First-principles data

In<sub>5</sub>P<sub>4</sub>As (space group R3m) by GGA-PBEsol -> cell volume (hexagonal axes) 778.4 Å³, number of formula units Z 3, volume per atom 25.95 Å³